First-principles data

## ScMn2Ni9 (space group P4/mmm)
r2SCAN meta-GGA results
scandium 3d density of states at the Fermi energy per eV per scandium atom: 0.26
manganese 3d density of states at the Fermi energy per eV per manganese atom: 0.30
nickel 3d density of states at the Fermi energy per eV per nickel atom: 0.52

## Ba2CoAgC (space group P4/mmm)
mBEEF results
volume: 25.2 Å3/atom

## Pr4C2Cl5 (space group Immm)
r2SCAN meta-GGA results
T_c (μ* = 0.10, no 4f moments): 0.52 K
T_c (μ* = 0.16, no 4f moments): 0.11 K

## θ-alumina (space group C2/m), complex formed by a nitrogen-for-oxygen substitution and an oxygen vacancy
HSE06 hybrid DFT results
remark: a lower state of N_O–v_O(+2) may be missing
defect magnetic moment μ in the q = +2 state: 1 Bohr magnetons

## MnFeSbO6 (space group P42nm)
r2SCAN+U results
E_above_hull: 8 meV/atom
mass density: 5.79 g/cm3
formation energy per atom including spin-orbit coupling: -1.728 eV per atom

## rock-salt ytterbium phosphide
revPBE results
G (polycrystalline average): 36.9 GPa
isotropic Young's modulus: 92.3 GPa
effective isotropic Poisson ratio: 0.252
c11: 151 GPa
c12: 17.3 GPa
c13: 17.3 GPa
experiment: C11 270.3 GPa (NaCl structure, single crystal, Brillouin scattering), C12 150.4 GPa (NaCl structure, single crystal, Brillouin scattering)

## Mg2RuO4 (space group P4122)
r2SCAN and PBEsol+U results
strongest infrared line wavenumber: 424 cm⁻¹
intensity of the strongest IR band: 1883 km/mol
total IR intensity: 9899 km/mol
frequency of the highest polar LO mode: 919 cm⁻¹

## 6R-tantalum diselenide, (0001) plane strained biaxially by -0.5%
HSEsol results
calculated E_gap: 0.00 eV
experiment: unstrained TaSe2 (phase not stated): band gap 0 eV (a metal, no gap)